Computed values

Compound, Symmetry, System, Functional, Remark, Result
Ca₂MnS₃, Pnma, -, HSE06, -, calculated minimum direct energy gap 3.04 eV
C₆NbTiW₄, P6̄m2, -, PBEsol, -, vt (polycrystal) 3.989 km s⁻¹; Debye temperature ΘD from the average sound velocity 603.4 K
Re3N, P-6m2, -, r2SCAN, "metallic, and in good metals electrons carry most of the heat", electronic part of the thermal conductivity at room temperature derived from the electrical resistivity via the W–F law 51 W m⁻¹ K⁻¹; bulk-to-shear modulus ratio 1.88; longitudinal sound velocity 6.05 km s⁻¹; transverse sound velocity 3.37 km s⁻¹; Debye-averaged speed of sound 3.76 km s⁻¹; Debye temperature θD 485 K; theoretical minimum κL 1.3 W m⁻¹ K⁻¹
AsBa₂Se₅, Cm, -, r²SCAN+rVV10, -, magnitude of the As quadrupole coupling constant 69.6 MHz; As NQR frequency ν_NQR (highest line) 36.0 MHz
Cl₃CuIRb₂, Aea2, -, r²SCAN+rVV10, -, E(VB) − E(VB−1) in the spin channel of the valence-band maximum 0.08 eV
LiScCoSb, F-43m, -, r2SCAN, -, energy above the ground-state hull 145 meV/atom; cohesive energy (E_coh) 3.76 eV/atom; ρ 6.44 g/cm^3; formation energy per atom including spin-orbit coupling -0.543 eV/atom
AgLaMgPd, R3m, -, r2SCAN, -, volume 23 Å³/atom
CuNiO₁₂V₄, C2, at 300 K, r²SCAN+U, -, phonon thermal conductivity (κph) 2.3 W m⁻¹ K⁻¹; κL (isotopically pure) 2.3 W m⁻¹ K⁻¹; lattice thermal conductivity at a grain size of 100 nm 2.0 W m⁻¹ K⁻¹; phononic thermal diffusivity 0.99 mm²/s; CV per unit volume 2.33 MJ/(m³ K); heat-capacity-weighted anharmonic linewidth-to-frequency ratio in percent 4.1
Ge₂SeTe, Pm, -, r²SCAN+rVV10, -, electron occupation of the 4s subshell per germanium atom 1.9; mean energy of the filled germanium 4s states measured from the Fermi level -7.70 eV; electron occupation of the 4p subshell per germanium atom 2.1; electron occupation of the 5s subshell per tellurium atom 1.8; mean energy of the filled tellurium 5s states measured from the Fermi level -11.86 eV; electron occupation of the 5p subshell per tellurium atom 4.1
BMoO₄, I4̄, -, PBEsol, -, ΔHf -2.0 eV/atom
Ca2AgUS5, Cmc21, -, r2SCAN, -, nearest-neighbour Ag–S distance 2.49 angstrom; nearest-neighbour U–S distance 2.54 angstrom; nearest-neighbour Ca–S distance 2.79 angstrom
AgHfZn, P6̄m2, -, r²SCAN-L, -, density of states N(E) averaged over approximately EF ± 0.2 eV 0.584 states/eV per atom; Fermi-surface average of vF 4.735 10⁵ m/s